Simulation summary

At the r2SCAN level, the 189Os Mössbauer parameters of OsSeS (P2_1/c) shows an isomer shift against a source of ¹⁸⁹Ir (Os) of 0.81 mm/s.
According to r2SCAN, the 189Os Mössbauer parameters of OsTl2K2O6 (C2/m) has an isomer shift against a source of ¹⁸⁹Ir (Os) of -2.41 mm/s.
According to r2SCAN, the 189Os Mössbauer parameters of OsFeSrO6 (P312) has an isomer shift against a source of ¹⁸⁹Ir (Os) of -1.80 mm/s.
According to r2SCAN, the 189Os Mössbauer parameters of OsAgCa2O6 (R3) has an isomer shift against a source of ¹⁸⁹Ir (Os) of -1.58 mm/s.